First-principles data

* LaY3O6 [Ia-3]: r²SCAN me* 0.59 m₀
* CsInSe [C2/m]: PBEsol me* 0.66 m₀
* CsLiZrS3 [Cmcm]: r²SCAN me* 0.60 m₀
* K3BiPu2S6 [C2/m]: r2SCAN+rVV10 me* 19.00 m₀